Computed values

With DFT (r2SCAN), we obtain for RuAsSb in Pmn21 a cell volume V (Z = 2) of 114.8 Å³.
Calculations on Hf4GeSiN8 in C2/m with SevenNet-l3i5 (machine-learned potential) yield a unit-cell volume of 336.5 Å³, a number of atoms in the cell of 28 and a volume per atom of 12.02 Å³.
With DFT (r2SCAN), we obtain for Cu8Ir4Te7I8 in P3m1, No. 156 a volume of the unit cell (27 atoms) of 764.6 Å³.
With DFT-PBEsol, we obtain for Cs2SrH4 in I4/mmm a unit cell volume (14 atoms) of 350.3 Å³.